Within HSE06, AuCu6Zn (P4/mmm) (lattice parameters set to NiCu6Zn values) is found to have a theoretical bandgap energy of 0.00 eV. Within r2SCAN+rVV10 shifted to the HSE06 gap, CsK2TcBr8 (P2/m) is found to have an ε∞ of 22.5, a birefringence Δn at long wavelengths of 5.716, a birefringence (λ = 589 nm) of 2.162, a direct optical absorption onset E_onset at 1 μm⁻¹ of 0.78 eV and a theoretical offset of the absorption onset above the band gap of 0.01 eV. Within r2SCAN+rVV10, Ag3TiTe4 (P-43m) is found to have an atomic volume of 32.0 A^3/atom. C2H12N2O16S3U2 (P1) was studied in r2SCAN+rVV10, where its m*_DOS (electrons) equals 28 m0, its effective density of states for electrons at T = 300 K equals 3.8e+21 per cm³, its energy separation between the two lowest conduction bands equals 0.01 eV, its effective mass (holes) equals 47 m0, its in-plane hole mass equals 45 m0 and its mh* (DOS) equals 11 m0. Within r²SCAN, Y4CuBi (P2_1/m) is found to have a DOS at EF with SOC of 0.64 per eV per atom. LiNiCl4 (P-1) was studied in r2SCAN+U+rVV10, where its net magnetization equals 0.00 μ_B/atom. Y3Ni2Rh4 (P-1) was studied in r²SCAN, where its per-atom electron population of the occupied Y(4d) states equals 2.1, its barycentre of the filled part of the Y 4d band referenced to the Fermi energy equals -2.62 eV, its per-atom electron population of the occupied Ni(3d) states equals 8.8, its barycentre of the filled part of the Ni 3d band referenced to the Fermi energy equals -1.82 eV, its per-atom electron population of the occupied Rh(4d) states equals 8.3 and its barycentre of the filled part of the Rh 4d band referenced to the Fermi energy equals -2.67 eV. Rb2ZnNiF6 (Fm-3m) was studied in r2SCAN+U, where its atomic volume equals 13.7 A^3/atom. Within r²SCAN, Th6Mn23-type Lu6Fe23 is found to have a density of states at the Fermi level of 0.33 per eV per atom. Within r2SCAN with HSE06 band edges, YNi on F-terminated diamond(001) (remark: this method failed its lab check) is found to have an electron Schottky barrier of 2.30 eV and a hole Schottky barrier of 3.00 eV. La6WO12 (R-3) was studied in G₀W₀@r2SCAN (with r2SCAN's spin-orbit coupling added), where its theoretical minimum direct band gap (G0W0+SOC) equals 4.94 eV and its theoretical energy difference between the lowest direct and fundamental quasiparticle gaps (G₀W₀ including spin–orbit coupling) equals 0.02 eV. Within r²SCAN, BaBOF3 (P2_1/c) (at T = 600 K) is found to have a lattice contribution to the thermal conductivity along a within one grain of size 100 nm of 0.83 W/(m·K), a κL ∥ b (within one 100 nm grain) of 0.71 W/(m·K) and a lattice thermal conductivity along the c axis within a single 100 nm grain of 2.2 W/(m·K). melt-quenched amorphous Ta2O5-Bi2O3-Al2O3-WO3 (23.6 mol% Bi2O3, 18.2 mol% WO3 and 12.7 mol% Al2O3, balance Ta2O5) was studied in r2SCAN+rVV10 (remark: a learned potential made the glass), where its density equals 7.082 g/cm3, its E-modulus equals 64.560 GPa, its average coordination number of the cations equals 5.380, its mean bond length ⟨d⟩ equals 2.020 Å and its energy of formation equals -2.612 eV per atom. NbPd4 (I4/m) (-1.5% biaxial strain in the (001) plane, other dimensions held) was studied in PBEsol, where its lowest zone-center optical phonon frequency (negative if imaginary) equals 148.4 cm^-1. BaSrP2O7 (Pnma) was studied in r²SCAN, where its b-axis hole effective mass equals 3.2 m0 and its effective hole mass parallel to a equals 3.3 m0. Within r²SCAN, HfZr2Pd4Sb4 (I-42m) is found to have a slope of Eg versus pressure of 16.6 meV/GPa, a theoretical slope of Eg versus the natural logarithm of volume of -1.86 eV, a theoretical logarithmic volume derivative of the minimum direct bandgap of -0.84 eV and a bulk modulus of 112 GPa. the InP/ZnTe interface, coherently strained to (110)-oriented InAs0.3125P0.6875 was studied in HSE06+SOC, where its valence band lineup (InP measured from ZnTe) equals -0.439 eV, its theoretical bandgap of InP equals 1.23 eV and its theoretical bandgap of ZnTe equals 2.01 eV. Within r²SCAN, neutral V_Au (6-fold site) in SrAu3Sn3 (Pmmn) (supercell of 28 atoms) is found to have an average outward displacement of the defect's nearest neighbors of -0.079 Å and a largest displacement magnitude among host-lattice atoms of 0.146 Å. Within r²SCAN, AgMgP2O7 (C2) is found to have a vibrational Helmholtz energy A_vib at 50 K of 89 meV per atom, a vibrational Helmholtz energy A_vib at 100 K of 88 meV per atom, a vibrational Helmholtz energy A_vib at 200 K of 80 meV per atom, a vibrational Helmholtz energy A_vib at 298 K of 65 meV per atom, a vibrational Helmholtz energy A_vib at 600 K of -11 meV per atom and a vibrational Helmholtz energy A_vib at 1000 K of -163 meV per atom. Within HSE06, Bi2Pa2NpHfO12 (C2/m) is found to have a formation energy of -2.99 eV per atom. Within vdW-DF3-opt1, Pb3GeSSe3 (Cm) is found to have a theoretical bandgap energy of 0.61 eV. Within r2SCAN+SOC, free carriers (electrons) in Pb2Bi2Se5 (P-3m1) (remark: The undoped crystal's own electrons and holes change the coefficient by 10 μV/K or more up to 10¹⁹ per cm³ at 600 K and up to 10¹⁹ at 900 K, and the second set's often at heavier doping and lower temperature too. Those values, of which some even have their sign reversed, hang on the gap, and on giving electrons and holes the same relaxation time. r2SCAN usually makes a gap too narrow. HSE06 gives these bands a gap of 0.30 eV) is found to have a maximum S²σ/τ at 300 K of 1.5 ×10¹⁰ W/(m K² s), a maximum S²σ/τ at 600 K of 10 ×10¹⁰ W/(m K² s) and a maximum S²σ/τ at 900 K of 26 ×10¹⁰ W/(m K² s). Within r²SCAN, Pr2NiGa12 (P4/nbm) is found to have a per-atom electron population of the occupied Pr(5d) states of 2.3, a barycentre of the filled part of the Pr 5d band referenced to the Fermi energy of -2.74 eV, a per-atom electron population of the occupied Ni(3d) states of 8.9, a barycentre of the filled part of the Ni 3d band referenced to the Fermi energy of -2.35 eV, a per-atom electron population of the occupied Ga(4s) states of 1.0 and a barycentre of the filled part of the Ga 4s band referenced to the Fermi energy of -6.72 eV. cubic BaTe(100) with a ferroelectric orthorhombic HfO2(100) overlayer was studied in r2SCAN+rVV10, where its interfacial work of separation equals 0.85 J/m², its shortest film–substrate distance equals 2.81 Å and its interfacial dipole equals 1.04 eV.